Simulation summary

## ScMn2Si2 (#139)
r²SCAN results
⟨V_Bader⟩(Sc): 11.1 Å³
⟨V_Bader⟩(Mn): 12.8 Å³
⟨V_Bader⟩(Si): 18.3 Å³

## ScRh6In5 (#65)
r²SCAN results
nearest-neighbour Rh–In distance: 2.76 Å
nearest-neighbour Sc–Rh distance: 2.78 Å

## Mg2Re2Te5(0001) surface (#148)
r²SCAN results
E_surf: 0.16 J/m^2

## TlIn3H4Se4 (#1), on the lattice of TlIn3H4S4
rVV10 results
frequency of the lowest Γ-point optical mode (negative values denote imaginary frequencies): 32.84 1/cm